Simulation summary

monoclinic InAlSe3 (indium aluminum selenide) (C2/m) by r2SCAN+D3(BJ) => unit cell volume 531.0 Å³, number of formula units Z 4
orthorhombic La-Au-Pt compound LaAu2Pt3 (Cmmm) by r2SCAN+SOC => unit cell volume 234.4 Å³, number of atoms in the cell 12
hexagonal NaLi2N (sodium lithium nitride) (P63/mmc) by DFT (r2SCAN) => unit cell volume 92.56 Å³, number of formula units Z 2
rhombohedral Ca4Se3 (calcium selenide) (R-3m) by DFT (r2SCAN) => unit cell volume (hexagonal axes, Z = 3) 611.6 Å³, volume per atom 29.12 Å³
tetragonal TiVSi (titanium vanadium silicide) (P4/nmm) by DFT (PBE) => unit cell volume 87.18 Å³, number of atoms in the cell 6
PbTi3O7 (P21/m) by hybrid DFT (HSE06) => unit cell volume (22 atoms) 266.4 Å³, volume per atom 12.11 Å³
trigonal KGeAs (P3m1) by PBEsol+D3 => unit cell volume (3 atoms) 78.29 Å³, volume per atom 26.10 Å³
InNaO (P4/mmm) by DFT (PBEsol) => unit cell volume 49.80 Å³, number of atoms in the cell 3
tetragonal Sr2Pt2InSi (strontium platinum indium silicide) (P4mm) by rev-vdW-DF2 => unit cell volume (Z = 1) 151.0 Å³
tetragonal (PCl4)(ICl2) (P-421m) by r2SCAN+rVV10 => unit cell volume (Z = 2) 480.5 Å³
orthorhombic Pb3SiGe4 (Amm2) by AM05 => unit cell volume 466.9 Å³, number of atoms in the cell 16, volume per atom 29.18 Å³
orthorhombic Ta-W-Cu compound TaW3Cu2 (Cmmm) by hybrid DFT (HSE06) => unit cell volume (12 atoms) 180.4 Å³
fcc Au by rSCAN => unit cell volume (4 atoms) 70.15 Å³, volume per atom 17.54 Å³
orthorhombic AgS2TaO7 (Cmcm) by rev-vdW-DF2 => unit cell volume (Z = 4) 606.8 Å³, volume per atom 13.79 Å³
layered LiCoO2 by r2SCAN+D3 => unit cell volume (hexagonal axes) 93.96 Å³, number of formula units Z 3
monoclinic ScOI (C2/m) by MACE-MPA-0+D3(BJ) (machine-learned potential) => unit cell volume 528.1 Å³, number of formula units Z 8